[r²SCAN] Cs₂HgPb in Cmcm: largest phonon frequency in the Brillouin zone = 135 cm-1, highest Γ-point LO phonon wavenumber = 135 cm-1, average phonon frequency ⟨ω⟩ = 49 cm-1, equivalent Debye temperature for the first phonon frequency moment = 94 K, largest phonon DOS gap = 26 cm-1, zero-point energy = 9.1 meV/atom
[r²SCAN] CuGdOSe in P4/nmm: G-modulus = 39.0 GPa, modulus of elasticity in tension = 102 GPa, Poisson's coefficient ν = 0.31, ρ = 7.85 g/cm3, modulus of hydrostatic compression = 87.0 GPa, elastic anisotropy (universal index) = 0.69
[Boltzmann equation in r2SCAN+U] LiO₁₀V₄ in P1 (remark: without scattering by spins): r2SCAN+U anisotropy ratio (max/min) of the lattice thermal conductivity at 300 K = 3.16, lowest directional κ_L at 300 K (r²SCAN+U) = 0.72 W/mK, directionally averaged κ_L at 300 K (BTE, r2SCAN+U) = 1.58 W/mK
[r²SCAN] Co₂S₆Ta₉ in P6̄2m: R(450 nm) = 45 %, R(550 nm) = 44 %, R(633 nm) = 50 %, R(650 nm) = 50 %
[r2SCAN+rVV10] C17H15BrN2O2 in P-1: energy above the convex hull = 244 meV/atom, energy of cohesion = 5.04 eV atom⁻¹, ρ = 1.61 g/cm3
[r²SCAN] CaMg2Pt in Pnma, (100) surface, ending in Ca over Pt: WF = 2.83 eV
[isotropic Eliashberg theory in r2SCAN] BeNb₄TiZn₂ in I4/mcm, spin-orbit: if heavy: r2SCAN-based isotropic Migdal–Eliashberg critical temperature corrected for spin-orbit interaction where applicable = 4.3 K
[HSE06] BeCaO₅Te in C2/c: theoretical bandgap energy = 4.58 eV
[r2SCAN+rVV10] Ba₃S₈V₂ in R3̄m: electron band mass = 2.40 mₑ
[r²SCAN] ordered Mg₀.₇₅Zn₀.₂₅O in P4̄3m: energy above the convex hull = 107 meV/atom, energy of cohesion = 4.78 eV atom⁻¹, ρ = 3.55 g/cm3
[r2SCAN+rVV10] Bi₂Cd₂K in P4/nmm: formation enthalpy = -0.25 eV atom⁻¹
[r²SCAN] GaMn₄V₅ in P4/mmm: average Bader volume per V atom = 11.8 Å3, average Bader volume per Mn atom = 15.0 Å3, average Bader volume per Ga atom = 17.2 Å3